DFT results

Crystal; Symmetry; Theory; Result; experiment
C4H6AgN3O3S; P-1, triclinic; r2SCAN+rVV10; "rigidity modulus 9.3 GPa; Young's modulus E 24.2 GPa; Poisson's ratio 0.30; ρ 2.51 g/cc; bulk modulus 17.1 GPa; universal anisotropy index A^U 2.0"; -
CuZnP2O7; P-1, triclinic; DFT (r2SCAN); "rigidity modulus 53.4 GPa; Young's modulus E 140 GPa; Poisson's ratio 0.31; ρ 4.23 g/cc; bulk modulus 115 GPa; universal anisotropy index A^U 1.2"; -
PrOs2Si2; I4/mmm, tetragonal; DFT (r2SCAN); "rigidity modulus 94 GPa; Young's modulus E 233 GPa"; -
trinickel boride (Ni3B); Cmcm, orthorhombic; DFT (r2SCAN); "rigidity modulus 70.7 GPa; Young's modulus E 193 GPa; Poisson's ratio 0.37; ρ 8.49 g/cc; bulk modulus 241 GPa; universal anisotropy index A^U 2.5"; Ni3B (Pnma): density = 8.19 g/cm³ (X-ray)
Zn2CrF6; P2_1/c, monoclinic; r2SCAN+U; "rigidity modulus 23.8 GPa; Young's modulus E 62.9 GPa; Poisson's ratio 0.32; ρ 4.36 g/cc; bulk modulus 52.6 GPa; universal anisotropy index A^U 1.2"; -
Rb2Ba3Mo3Re2O20; I-4, tetragonal; DFT (r2SCAN); "rigidity modulus 15 GPa; Young's modulus E 39 GPa"; -
V2Rh3Ir3; Amm2; DFT (r2SCAN); "rigidity modulus 170 GPa; Young's modulus E 431 GPa; Poisson's ratio 0.27; ρ 15.1 g/cc; bulk modulus 314 GPa; universal anisotropy index A^U 0.16"; -
LiCu2BP2O8(OH)2; C2/c; DFT (r2SCAN); "rigidity modulus 48.0 GPa; Young's modulus E 116 GPa; Poisson's ratio 0.21; ρ 3.52 g/cc; bulk modulus 62.4 GPa; universal anisotropy index A^U 0.59"; LiCu2BP2O8(OH)2 (monoclinic): density = 3.528 g/cm³ (single crystal, X-ray density)